Calculated properties

In5N2P3(010) (Cm, monoclinic) (3.9 Å slab) was studied in optB88-vdW (remark: doubtful: it includes the strain energy of another functional's geometry), where its surface energy equals 0.73 J/m2.
The (110) surface of Pb3P2S8 (P213) (ending in S over half a plane of Pb2S4, S, P, S, Pb, Pb and S) was studied in r2SCAN+rVV10, where its surface energy equals 0.37 J/m2.
Within r2SCAN meta-GGA, Ga2CuAgO4(10-10) (P-6m2, hexagonal) is found to have a surface energy of 0.88 J/m2.
CoMnGe(101) (Pnma, orthorhombic) (Ge termination above Mn) was studied in r2SCAN meta-GGA, where its surface energy equals 1.44 J/m2.